formula & symmetry & functional & result \\
\hline
GaSiO3 & No. 162 & HSE06 & volume of the unit cell 114.5 Å³; number of formula units Z 2 \\
Ir2In2B & No. 71 & r²SCAN & volume of the conventional unit cell (10 atoms) 159.4 Å³; volume per atom 15.94 Å³ \\
YCu6O8Cl & No. 225 & r²SCAN & unit cell volume 772.5 Å³; number of atoms in the cell 64 \\
CsRbMgSn & Amm2 & r²SCAN & unit cell volume 733.9 Å³; number of formula units Z 4 \\
Li2MoF6 & P42/mnm & PBE & cell volume V (18 atoms) 210.9 Å³ \\
WTa2 & No. 164 & EAM (force field) & cell volume (Z = 1) 51.61 Å³ \\
LiPC2O6 & R32 & PET-OMat-S (machine-learned potential) & unit cell volume (hexagonal axes) 308.0 Å³; number of atoms in the cell 30 \\
Ag3Sn6As & No. 11 & r²SCAN & cell volume (Z = 8) 2270 Å³ \\
In4P2AsSb & Pm & r²SCAN & unit cell volume (8 atoms) 229.9 Å³; volume per atom 28.73 Å³ \\
Zn3Se2Te & No. 156 & r²SCAN & unit cell volume (Z = 1) 147.8 Å³ \\
K4ZnBi2 & No. 20 & r2SCAN+rVV10 & volume of the conventional unit cell (28 atoms) 1115 Å³; volume per atom 39.82 Å³ \\
BaSr2RhPd2B3N3 & No. 115 & r²SCAN & unit cell volume (24 atoms) 362.9 Å³ \\